Calculated properties

Crystal & Symmetry & Method & Result \\
\hline
VSbO4 & No. 113 & r²SCAN+U & unit cell volume (Z = 2) 132.4 Å³ \\
PbTiO2Se & No. 123 & r2SCAN & unit cell volume (Z = 1) 82.49 Å³; volume per atom 16.50 Å³ \\
YFClI & No. 160 & rVV10 & unit cell volume (hexagonal axes) 297.4 Å³; number of formula units Z 3 \\
BiCuNi2O6 & No. 148 & r²SCAN+U+rVV10 & unit cell volume (hexagonal axes, 60 atoms) 642.0 Å³; volume per atom 10.70 Å³ \\
PbCu6MnW8O32 & P1 & r²SCAN+U & unit cell volume 559.2 Å³; number of atoms in the cell 48; volume per atom 11.65 Å³ \\
NaZnAl & No. 62 & r2SCAN & unit cell volume (12 atoms) 239.5 Å³ \\
scheelite-type CaMoO4 & I41/a & PET-OMAD-S (machine-learned potential) & unit cell volume 306.2 Å³; number of formula units Z 4; volume per atom 12.76 Å³ \\
Sr2TiPbO6 & No. 123 & PBE & conventional cell volume 139.5 Å³; number of formula units Z 1; volume per atom 13.95 Å³ \\
Ta3NbSn2Se12 & No. 1 & HSE12s & cell volume (18 atoms) 478.7 Å³ \\
MgY2Al & No. 71 & PET-OMat-S (machine-learned potential) & unit-cell volume (Z = 2) 199.4 Å³ \\
Pb2CGe & No. 115 & PBEsol & volume of the conventional unit cell (4 atoms) 98.71 Å³ \\
HfZrAg2 & No. 99 & rev-vdW-DF2 & cell volume 79.03 Å³; number of formula units Z 1 \\